compound  theory  remark  result
Si0.09375Ge0.90625/MgS heterojunction on a (110) Hg0.25Mg0.75S substrate  HSE06 with spin–orbit coupling  -  valence band offset (Si0.09375Ge0.90625 relative to MgS) 3.276 eV; computed energy gap of Si0.09375Ge0.90625 0.539 eV; computed energy gap of MgS 4.404 eV
NaTa0.25Nb0.75O3/SrTi0.75Ge0.25O3 on KTa0.5Nb0.5O3(001)  a dielectric-dependent hybrid with spin–orbit coupling  -  valence band offset (NaTa0.25Nb0.75O3 relative to SrTi0.75Ge0.25O3) -0.181 eV; computed energy gap of NaTa0.25Nb0.75O3 3.22 eV; computed energy gap of SrTi0.75Ge0.25O3 3.46 eV
AlN/Al0.125Ga0.875N on AlN(0001)  HSE06 with spin–orbit coupling  this method failed a lab check: barrier for holes  valence band offset (AlN relative to Al0.125Ga0.875N) -0.768 eV
β-Al0.75Ga1.25O3/β-AlGaO3 heterojunction on a (001) β-AlGaO3 substrate  a dielectric-dependent hybrid with spin–orbit coupling  this method failed a lab check: barrier for holes  valence band offset (β-Al0.75Ga1.25O3 relative to β-AlGaO3) 0.074 eV
CaSnO3/Sr0.5Pb0.5Sn0.5Ti0.5O3 heterojunction on a (001) Sr0.5Pb0.5Sn0.5Ti0.5O3 substrate  a dielectric-dependent hybrid with spin–orbit coupling  -  valence band offset (CaSnO3 relative to Sr0.5Pb0.5Sn0.5Ti0.5O3) -1.49 eV; computed energy gap of CaSnO3 4.83 eV; computed energy gap of Sr0.5Pb0.5Sn0.5Ti0.5O3 3.82 eV
In0.125Ga0.875N/Al0.5Ga0.5N heterojunction on a (0001) GaN substrate  HSE06 with spin–orbit coupling  this method failed a lab check: barrier for holes  valence band offset (In0.125Ga0.875N relative to Al0.5Ga0.5N) 0.468 eV
β-Al0.25Ga1.75O3/β-Al0.25In0.25Ga1.5O3 heterojunction on a (010) β-Al0.25In0.25Ga1.5O3 substrate  a dielectric-dependent hybrid with spin–orbit coupling  this method failed a lab check: barrier for holes  valence band offset (β-Al0.25Ga1.75O3 relative to β-Al0.25In0.25Ga1.5O3) 0.034 eV
KTaO3/BiScO3 heterojunction on a (001) KNbO3 substrate  a dielectric-dependent hybrid with spin–orbit coupling  -  valence band offset (KTaO3 relative to BiScO3) -0.778 eV; computed energy gap of KTaO3 3.755 eV; computed energy gap of BiScO3 3.518 eV